Computed values

At the r2SCAN + spin-orbit coupling level, SrPtGe (P2_13) (remark: The undoped crystal's own electrons and holes change the coefficient by 10 μV/K or more up to 10²¹ per cm³ at 300 K, up to 10²¹ at 600 K and up to 10²¹ at 900 K, and the second set's often at heavier doping and lower temperature too. Those values hang on the overlap, and on giving electrons and holes the same relaxation time. HSE06 gives these bands no gap) shows an intrinsic carrier conc. (T = 300 K) of 1.2e+21 cm^-3, an intrinsic carrier conc. (T = 600 K) of 1.2e+21 cm^-3 and an intrinsic carrier conc. (T = 900 K) of 1.2e+21 cm^-3.